phonons alone in r2SCAN, at 300 K gives KCu3AuTe2 [P4/nmm] a mean free path of electrons at 300 K in r2SCAN of 6.5 nm.

phonons alone in r2SCAN, at 300 K predicts that hexagonal Hf4GeN3 [P6_3/mmc, no. 194] has a mean free path of electrons at 300 K in r2SCAN of 4.1 nm.